| formula | space group | method | result |
|---|---|---|---|
| ScPdCu<sub>4</sub> | No. 216 | r2SCAN meta-GGA | volume of the unit cell 321.8 Å³; number of formula units Z 4 |
| B<sub>3</sub>N<sub>2</sub>P | No. 156 | DFT (PBEsol) | volume of the unit cell (Z = 1) 45.86 Å³ |
| RhNiCu | No. 44 | DFT (PBE) | volume of the unit cell (Z = 2) 74.90 Å³; volume per atom 12.48 Å³ |
| TiHfAu | No. 164 | PET-OMAD-S (machine-learned potential) | volume of the unit cell 106.0 Å³; number of formula units Z 2 |
| Sn<sub>4</sub>PbSi<sub>3</sub> | No. 38 | MACE-MPA-0 (machine-learned potential) | volume of the unit cell (Z = 2) 477.5 Å³; volume per atom 29.85 Å³ |
| hcp Zr | - | DFT (PBEsol) | volume of the unit cell (2 atoms) 44.75 Å³ |
| Sc4Mn3Al16 | P4/mmm | r2SCAN meta-GGA | volume of the unit cell (Z = 1) 391.5 Å³ |
| Ba2CeSnO6 | Fm-3m | DFT (PBEsol) | volume of the unit cell (40 atoms) 621.5 Å³; volume per atom 15.54 Å³ |
| Ni<sub>4</sub>PtAu | No. 123 | r2SCAN meta-GGA | volume of the unit cell 75.72 Å³; number of formula units Z 1 |
| Ti<sub>8</sub>CoIr | No. 11 | PET-MAD-S 1.6 (machine-learned potential) | volume of the unit cell (Z = 2) 316.1 Å³; volume per atom 15.80 Å³ |
| Zn<sub>6</sub>InO<sub>8</sub> | No. 225 | r2SCAN meta-GGA | volume of the unit cell 839.0 Å³; number of atoms in the cell 60 |
| KAg<sub>2</sub>SbS<sub>3</sub> | No. 2 | optB88-vdW | volume of the unit cell 696.9 Å³; number of formula units Z 4 |
| Sr<sub>2</sub>PtH<sub>4</sub> | No. 139 | vdW-DF-cx | volume of the unit cell (14 atoms) 200.0 Å³ |
| C<sub>2</sub>Ge<sub>3</sub>Si<sub>7</sub> | No. 8 | DFT-LDA | volume of the unit cell 407.0 Å³; number of formula units Z 2 |
| Ru<sub>3</sub>Rh<sub>4</sub> | No. 12 | PET-OMAD-S (machine-learned potential) | volume of the unit cell (14 atoms) 187.8 Å³ |
| KYO<sub>2</sub> | No. 166 | r2SCAN+rVV10 | volume of the unit cell (hexagonal axes) 190.0 Å³; number of atoms in the cell 12 |
| KCo<sub>2</sub>Sb<sub>2</sub> | No. 139 | r2SCAN+rVV10 | volume of the unit cell 234.2 Å³; number of formula units Z 2 |
| CsInI3 | R-3 | SevenNet-l3i5 (machine-learned potential) | volume of the unit cell (hexagonal axes) 1477 Å³; number of formula units Z 6; volume per atom 49.22 Å³ |
| ZrNi<sub>2</sub>Sn | No. 225 | SevenNet-l3i5 (machine-learned potential) | volume of the unit cell (Z = 4) 251.6 Å³; volume per atom 15.72 Å³ |
| Au<sub>3</sub>CuSi<sub>4</sub> | No. 10 | PET-MAD-S 1.6 (machine-learned potential) | volume of the unit cell (8 atoms) 134.4 Å³ |
| ordered SrHf<sub>0.5</sub>Zr<sub>0.5</sub>O<sub>3</sub> | No. 123 | DFT (PBE) | volume of the unit cell 143.4 Å³; number of atoms in the cell 10 |
| Sc<sub>16</sub>PtCu<sub>32</sub>Ga<sub>15</sub> | No. 229 | r2SCAN meta-GGA | volume of the unit cell (128 atoms) 1844 Å³ |
| BiSbS<sub>3</sub> | No. 198 | r2SCAN+rVV10 | volume of the unit cell (Z = 4) 540.0 Å³ |
| CuBrCl | Cm | r2SCAN meta-GGA | volume of the unit cell 150.7 Å³; number of atoms in the cell 6 |